{"formula": "MoSeS", "sg": "P-3m1", "xc": "HSE06 with spin-orbit coupling where it matters, at 300 K", "density-of-states mass of the electrons in HSE06 [mₑ]": 2.23}
{"formula": "ZnMg5O6", "sg": "C2/m", "xc": "HSE06 with spin-orbit coupling where it matters, at 300 K", "density-of-states mass of the electrons in HSE06 [mₑ]": 0.35}
{"formula": "InZnNS", "sg": "R3m", "xc": "HSE06 with spin-orbit coupling where it matters, at 300 K", "density-of-states mass of the electrons in HSE06 [mₑ]": 0.13}
{"formula": "Sc4C3", "sg": "I-43d", "xc": "HSE06 with spin-orbit coupling where it matters, at 300 K", "density-of-states mass of the electrons in HSE06 [mₑ]": 0.96}